compound & space group & functional & remark & magnetic moment per formula unit [μB] \\
\hline
ScTiNi$_2$Si$_2$ & Pmn2$_1$ & DFT-r2SCAN & - & 0.00 \\
Ba2SrRuO6 & R-3 & TM & another spin order may be lower & 2.0 \\
Ti$_4$WCo$_5$ & P4/mmm & MS-B86bl & doubtful & 4.90 \\
CoFeAl & I4mm & DFT-r2SCAN & another spin order may be lower & 3.79 \\
WMoSi4 & P4/mmm & DFT-r2SCAN & - & 0.00 \\
Tl$_4$HgBr$_6$ & Im-3m & r2SCAN+rVV10 & - & 0.00 \\
HfFeAl & Amm2 & DFT-r2SCAN & the magnetic order is undecided & 0.00 \\
Hf$_6$InN & R-3 & DFT-r2SCAN & - & 0.00 \\
Bi$_3$AlTa$_{12}$O$_{36}$ & Cm & HSEsol & - & 0.00 \\
orthorhombic Rb3SmSb2 & Pccm & r2SCAN+rVV10 & 4f moments left out & 0.00 \\
Rh$_3$Co$_7$Ru$_2$ & P321 & DFT-PBE & another spin order may be lower & 9.16 \\
Ba$_2$Zr$_2$O$_5$ & P4/mmm & DFT-r2SCAN & - & 0.00 \\
MgNiGeO$_4$ & Imma & r2SCAN+U+rVV10 & - & 0.00 \\
LiMg$_3$Ir$_2$GaGe & P-3m1 & r2SCAN+rVV10 & - & 0.00 \\
Pb3IF5 & Cm & DFT-PBE & - & 0.00 \\
α-cesium molybdate & Pnma & DFT-r2SCAN & - & 0.00 \\
IrAsTe$_2$Cl & P2$_1$ & r2SCAN+D4 & - & 0.00 \\
cobalt titanate & Pnma & DFT-r2SCAN & another spin order may be lower & 3.0 \\
CoPd$_4$Ni$_8$ & C2/m & DFT-r2SCAN & another spin order may be lower & 9.35 \\
lead magnesium tungstate & Fm-3m & DFT-HSE06 & - & 0.00 \\
FeP & I4/mmm & DFT-PBEsol & - & 0.00 \\
Ba$_2$Cu$_3$VS$_6$ & C2/c & HSEsol & - & 0.00 \\
Cs$_6$MgSc$_4$TiS$_{12}$ & P2/m & DFT-HSE06 & - & 0.00 \\
normal spinel magnesium orthotitanate & Fd-3m & DFT-HSE06 & - & 0.00 \\
Ag5CrO4 & Pmn21 & DFT-r2SCAN & - & 0.00 \\
Hg$_2$GeO$_4$ & Pnma & DFT-r2SCAN & - & 0.00 \\
Pb2SnF6 & Pm & DFT-r2SCAN & - & 0.00 \\
SrCa$_2$Br$_6$ & Pbca & r2SCAN+rVV10 & - & 0.00 \\
AgAuO$_2$ & P2$_1$/c & DFT-HSE06 & - & 0.00 \\
KNi$_4$Be$_2$As$_2$ & P4/mmm & DFT-r2SCAN & - & 0.00 \\
Ca$_2$TiCrO$_6$ & P4/mmm & DFT-PBE & another spin order may be lower & 2.0 \\
Li3SbNi2O6 & C2/c & PBEsol+U & another spin order may be lower & 4.00 \\